Simulation summary

Calculations on Y2Cu2O2TeS [P4mm] with r2SCAN yield an rms displacement of Y along c at 298 K of 0.082 Å, an rms vibrational amplitude of yttrium in a direction perpendicular to c at 298 K of 0.074 Å, an rms displacement of Cu along c at 298 K of 0.133 Å, an rms vibrational amplitude of copper in a direction perpendicular to c at 298 K of 0.144 Å, an rms displacement of O along c at 298 K of 0.092 Å and an rms vibrational amplitude of oxygen in a direction perpendicular to c at 298 K of 0.074 Å.
Calculations on CuAl [Pmma] with r2SCAN yield a √⟨u_a²⟩ of Cu at 298 K of 0.085 Å, an rms displacement of Cu along the b axis at 298 K of 0.088 Å, an rms displacement of Cu along c at 298 K of 0.086 Å, a √⟨u_a²⟩ of Al at 298 K of 0.083 Å, an rms displacement of Al along the b axis at 298 K of 0.073 Å and an rms displacement of Al along c at 298 K of 0.084 Å.
Calculations on CaZrO3 [R-3] with r2SCAN yield an rms displacement of Ca along c at 298 K of 0.079 Å, an rms vibrational amplitude of calcium in a direction perpendicular to c at 298 K of 0.079 Å, an rms displacement of Zr along c at 298 K of 0.069 Å, an rms vibrational amplitude of zirconium in a direction perpendicular to c at 298 K of 0.061 Å, an rms displacement of O along c at 298 K of 0.083 Å and an rms vibrational amplitude of oxygen in a direction perpendicular to c at 298 K of 0.080 Å.
Calculations on monoclinic Sr$_3$Pd$_2$O$_6$ [C2/c] with r2SCAN yield a √⟨u_a²⟩ of Sr at 298 K of 0.078 Å, an rms displacement of Sr along the b axis at 298 K of 0.082 Å, an rms displacement of Sr along c at 298 K of 0.076 Å, a √⟨u_a²⟩ of Pd at 298 K of 0.061 Å, an rms displacement of Pd along the b axis at 298 K of 0.067 Å and an rms displacement of Pd along c at 298 K of 0.060 Å.
Calculations on tetragonal BiPtScO$_6$ [P4$_2$nm] with r2SCAN yield an rms displacement of O along c at 298 K of 0.067 Å and an rms vibrational amplitude of oxygen in a direction perpendicular to c at 298 K of 0.092 Å.
Calculations on orthorhombic Ca$_4$MgSi$_2$N$_6$ [Fddd] with r2SCAN yield a √⟨u_a²⟩ of Si at 298 K of 0.062 Å, an rms displacement of Si along the b axis at 298 K of 0.068 Å, an rms displacement of Si along c at 298 K of 0.064 Å, a √⟨u_a²⟩ of N at 298 K of 0.078 Å, an rms displacement of N along the b axis at 298 K of 0.080 Å and an rms displacement of N along c at 298 K of 0.090 Å.
With r2SCAN, we obtain for trigonal Li$_2$CeN$_2$ [P$\bar{3}$m1] an rms displacement of Li along c at 298 K of 0.096 Å, an rms vibrational amplitude of lithium in a direction perpendicular to c at 298 K of 0.128 Å, an rms displacement of Ce along c at 298 K of 0.079 Å, an rms vibrational amplitude of cerium in a direction perpendicular to c at 298 K of 0.057 Å, an rms displacement of N along c at 298 K of 0.077 Å and an rms vibrational amplitude of nitrogen in a direction perpendicular to c at 298 K of 0.085 Å.
With r2SCAN+rVV10, we obtain for tetragonal Ga$_2$SbP [P$\bar{4}$m2] an rms displacement of Ga along c at 298 K of 0.094 Å, an rms vibrational amplitude of gallium in a direction perpendicular to c at 298 K of 0.096 Å, an rms displacement of Sb along c at 298 K of 0.085 Å, an rms vibrational amplitude of antimony in a direction perpendicular to c at 298 K of 0.091 Å, an rms displacement of P along c at 298 K of 0.088 Å and an rms vibrational amplitude of phosphorus in a direction perpendicular to c at 298 K of 0.087 Å.
With r2SCAN, we obtain for orthorhombic Gd$_2$WO$_6$ [P2$_1$2$_1$2$_1$] a √⟨u_a²⟩ of O at 298 K of 0.088 Å, an rms displacement of O along the b axis at 298 K of 0.088 Å and an rms displacement of O along c at 298 K of 0.083 Å.
Calculations on monoclinic Ba$_2$Bi$_2$Si$_4$O$_{13}$ [C2/c] with r2SCAN yield a √⟨u_a²⟩ of Si at 298 K of 0.079 Å, an rms displacement of Si along the b axis at 298 K of 0.075 Å, an rms displacement of Si along c at 298 K of 0.074 Å, a √⟨u_a²⟩ of O at 298 K of 0.114 Å, an rms displacement of O along the b axis at 298 K of 0.102 Å and an rms displacement of O along c at 298 K of 0.095 Å.
Calculations on monoclinic strontium hexahydroxozincate [P2$_1$/c] with r2SCAN yield a √⟨u_a²⟩ of Sr at 298 K of 0.101 Å, an rms displacement of Sr along the b axis at 298 K of 0.091 Å, an rms displacement of Sr along c at 298 K of 0.103 Å, a √⟨u_a²⟩ of Zn at 298 K of 0.151 Å, an rms displacement of Zn along the b axis at 298 K of 0.125 Å and an rms displacement of Zn along c at 298 K of 0.111 Å.
Calculations on monoclinic KLiSi$_2$O$_5$ [P2$_1$] with r2SCAN yield a √⟨u_a²⟩ of Si at 298 K of 0.086 Å, an rms displacement of Si along the b axis at 298 K of 0.075 Å, an rms displacement of Si along c at 298 K of 0.081 Å, a √⟨u_a²⟩ of O at 298 K of 0.108 Å, an rms displacement of O along the b axis at 298 K of 0.103 Å and an rms displacement of O along c at 298 K of 0.109 Å.
With r2SCAN+rVV10, we obtain for tetragonal AgCuHgSnTe$_4$ [I$\bar{4}$] an rms displacement of Ag along c at 298 K of 0.195 Å, an rms vibrational amplitude of silver in a direction perpendicular to c at 298 K of 0.167 Å, an rms displacement of Cu along c at 298 K of 0.153 Å, an rms vibrational amplitude of copper in a direction perpendicular to c at 298 K of 0.150 Å, an rms displacement of Hg along c at 298 K of 0.172 Å and an rms vibrational amplitude of mercury in a direction perpendicular to c at 298 K of 0.173 Å.
With r2SCAN, we obtain for rhombohedral Zn$_3$InAlO$_6$ [R3m] an rms displacement of Zn along c at 298 K of 0.077 Å, an rms vibrational amplitude of zinc in a direction perpendicular to c at 298 K of 0.081 Å, an rms displacement of In along c at 298 K of 0.080 Å, an rms vibrational amplitude of indium in a direction perpendicular to c at 298 K of 0.061 Å, an rms displacement of Al along c at 298 K of 0.067 Å and an rms vibrational amplitude of aluminum in a direction perpendicular to c at 298 K of 0.064 Å.
With r2SCAN, we obtain for orthorhombic Bi$_2$MoO$_6$ [Pca2$_1$] a √⟨u_a²⟩ of Bi at 298 K of 0.084 Å, an rms displacement of Bi along the b axis at 298 K of 0.085 Å, an rms displacement of Bi along c at 298 K of 0.090 Å, a √⟨u_a²⟩ of Mo at 298 K of 0.071 Å, an rms displacement of Mo along the b axis at 298 K of 0.066 Å and an rms displacement of Mo along c at 298 K of 0.069 Å.
With r2SCAN, we obtain for hexagonal LaZn$_5$ [P6/mmm] an rms displacement of La along c at 298 K of 0.086 Å, an rms vibrational amplitude of lanthanum in a direction perpendicular to c at 298 K of 0.091 Å, an rms displacement of Zn along c at 298 K of 0.089 Å and an rms vibrational amplitude of zinc in a direction perpendicular to c at 298 K of 0.107 Å.